Simulation summary

According to r2SCAN, Ca2PdGe3 (P6/mmm) has a unit cell volume (Z = 2) of 262.3 Å³.
According to PBE, Ga2(HPO3)3·H2O (P1) has a unit cell volume of 321.2 Å³ and a number of atoms in the cell of 20.
According to r2SCAN, Nd3Ag4Sn4 (Immm) has a unit cell volume (Z = 2) of 535.0 Å³ and a volume per atom of 24.32 Å³.
At the HSE06 level, Ba4MgSn (P4/mmm) shows a unit cell volume (Z = 1) of 295.1 Å³.